Simulation summary

[r2SCAN+rVV10] IBr2Cl in P21/m: top vibrational frequency ν_max at q = 0 (no LO–TO correction) = 246 cm^-1, position of the strongest Raman peak between 150 and 450 cm⁻¹ = 202 cm^-1, absolute Raman efficiency of the dominant line in the 150–450 cm⁻¹ window = 8780.0 10⁻⁹ per cm and steradian, combined scattering efficiency of all Raman peaks from 150 to 450 cm⁻¹ (longitudinal optical phonons omitted) = 19355.2 10⁻⁹ per cm and steradian, Raman area ratio A_peak/A_total (strongest peak within 150–450 cm⁻¹ over full spectrum) = 36 %